MoIrZn (space group P4mm, No. 99) was studied in DFT-HSE06, where its unit cell volume (6 atoms) equals 86.40 Å³.
Within DFT-PBEsol, Ga₄Sn₃Pb (space group I-42m, No. 121) is found to have a unit cell volume (Z = 2) of 371.2 Å³.
CaCo₂O₄ (space group I4₁/a, No. 88) was studied in r2SCAN+U, where its unit cell volume (Z = 4) equals 309.4 Å³.
Within DFT-PBE, Ac₂O₂Se (space group I4/mmm, No. 139) is found to have a unit cell volume (10 atoms) of 230.4 Å³.
La₂SbI₂ (space group R-3m, No. 166) was studied in rev-vdW-DF2, where its unit cell volume (hexagonal axes, Z = 3) equals 580.6 Å³.
pyrite-type RhSe₂ (space group Pa-3, No. 205) was studied in DFT-r2SCAN, where its unit cell volume (12 atoms) equals 221.4 Å³.
Within DFT-PBEsol, TaNbPd2 (space group P4mm) is found to have a unit cell volume of 64.58 Å³ and a number of atoms in the cell of 4.
La₃CuPbS₇ (space group P6₃, No. 173) was studied in DFT-HSE06, where its unit cell volume (Z = 2) equals 572.8 Å³ and its volume per atom equals 23.87 Å³.
Cd₄MgTe₅ (space group I-4m2, No. 119) was studied in DFT (LDA), where its unit cell volume equals 669.4 Å³ and its number of formula units Z equals 2.
Within rev-vdW-DF2, As₂S₂Se (space group R-3m, No. 166) is found to have a unit cell volume (hexagonal axes, Z = 3) of 320.5 Å³.
Within DFT-PBEsol, CeCu2Si2 (space group I4/mmm) is found to have a unit cell volume of 158.8 Å³ and a number of formula units Z of 2.
Y₁₅NiSe₁₆S₁₆ (space group P1, No. 1) was studied in DFT-r2SCAN, where its unit cell volume equals 1175 Å³ and its number of formula units Z equals 1.
cubic NaMgF₃ was studied in DFT-r2SCAN, where its unit cell volume (Z = 1) equals 58.86 Å³.
InGa₃P₃As (space group P3m1, No. 156) was studied in GFN1-xTB (tight binding), where its unit cell volume (8 atoms) equals 187.0 Å³.
Within PET-OMat-S (machine-learned potential), Pd (space group Fm-3m, No. 225) is found to have a unit cell volume (4 atoms) of 61.31 Å³ and a volume per atom of 15.33 Å³.
Within r2SCAN+rVV10, CuGeI₃ (space group Pm, No. 6) is found to have a unit cell volume of 321.7 Å³ and a number of atoms in the cell of 10.